Simulation summary

| Crystal | Space group | Method | Result |
|---|---|---|---|
| LuAg8Zn16Al7O32 | I-42m | r2SCANh | cell volume V 1569 Å³; number of atoms in the cell 128 |
| InGa2Al2Sb5 | R3m | MACE-MPA-0+D3(BJ) (machine-learned potential) | cell volume V (hexagonal axes) 896.8 Å³; number of atoms in the cell 30 |
| Mg2Cd3SSe4 | Cm | DFT (r2SCAN) | cell volume V 541.2 Å³; number of formula units Z 2 |
| Hf3Ge3N8 | R-3m | SevenNet-0 (machine-learned potential) | cell volume V (hexagonal axes, 42 atoms) 497.5 Å³ |
| CdVO3 | Pnma | PET-OMat-S (machine-learned potential) | cell volume V 283.6 Å³; number of formula units Z 4 |
| RuNi12Ga3 | P4/mmm | DFT (r2SCAN) | cell volume V 178.9 Å³; number of formula units Z 1 |
| AgGaSTe | I212121 | hybrid DFT (HSE06) | cell volume V (Z = 4) 415.9 Å³ |
| RhCu | P4mm | HSE12 | cell volume V (6 atoms) 77.01 Å³; volume per atom 12.83 Å³ |
| In2CCl2 | P-3m1 | PET-MAD-S 1.6 (machine-learned potential) | cell volume V (Z = 1) 100.7 Å³; volume per atom 20.13 Å³ |
| Fe2O2(SO4) | I4/mcm | r2SCAN+U | cell volume V 489.2 Å³; number of atoms in the cell 36 |
| CuAsSe2 | P-4m2 | DFT (PBEsol) | cell volume V 89.28 Å³; number of formula units Z 1; volume per atom 22.32 Å³ |
| KPb7Mo8O32 | P-4 | hybrid DFT (HSE06) | cell volume V 721.9 Å³; number of formula units Z 1 |
| TiMoRu2 | P4/mmm | DFT (PBE) | cell volume V (Z = 1) 58.93 Å³; volume per atom 14.73 Å³ |
| Nb2Pb4C3Ge3 | P3m1 | DFT (PBE) | cell volume V (Z = 1) 270.0 Å³ |
| Na7Co2O6 | C2/c | DFT (PBE) | cell volume V 880.8 Å³; number of formula units Z 4 |
| W3ReO12 | I4mm | DFT (r2SCAN) | cell volume V 441.4 Å³; number of atoms in the cell 32 |
| rock-salt CaSe | Fm-3m | DFT (PBEsol) | cell volume V 202.0 Å³; number of formula units Z 4 |
| YCuS2 | Pnma | DFT (r2SCAN) | cell volume V 331.5 Å³; number of formula units Z 4 |
| Ba2NiAl | R3m | MACE-MPA-0 (machine-learned potential) | cell volume V (hexagonal axes) 471.2 Å³; number of atoms in the cell 12 |
| Co7TaO12 | R3 | r2SCAN+U | cell volume V (hexagonal axes, Z = 3) 592.8 Å³ |
| argutite (GeO2) | - | PBE0 | cell volume V 55.62 Å³; number of formula units Z 2; volume per atom 9.270 Å³ |
| VCr2Mn3 | P4/mmm | DFT (PBEsol) | cell volume V (6 atoms) 65.79 Å³ |
| Mn3CoPd2As3 | Amm2 | DFT (r2SCAN) | cell volume V (18 atoms) 274.3 Å³ |
| SrAg4Sb2 | R-3m | DFT (r2SCAN) | cell volume V (hexagonal axes) 494.1 Å³; number of atoms in the cell 21 |
| Ba2AuAl2 | R-3m | HSE12 | cell volume V (hexagonal axes, 15 atoms) 534.2 Å³ |
| Al2SeS | R3m | PET-MAD-S 1.6+D3(BJ) (machine-learned potential) | cell volume V (hexagonal axes) 281.0 Å³; number of formula units Z 3 |
| NaInSe2 | R-3m | r2SCANh | cell volume V (hexagonal axes, 12 atoms) 287.6 Å³ |
| La3Fe4Si2B2I | I-4m2 | DFT (r2SCAN) | cell volume V 459.6 Å³; number of formula units Z 2 |
| TaNiCuSi2 | I-4m2 | HISS | cell volume V (Z = 2) 127.7 Å³ |
| Tl2HgTiSe4 | P2/m | r2SCAN+rVV10 | cell volume V (Z = 1) 202.8 Å³; volume per atom 25.35 Å³ |
| ScTaC2 | R-3m | revPBE | cell volume V (hexagonal axes) 142.7 Å³; number of atoms in the cell 12; volume per atom 11.90 Å³ |
| Ba2TiSiO6 | Fm-3m | DFT (PBEsol) | cell volume V (40 atoms) 463.3 Å³ |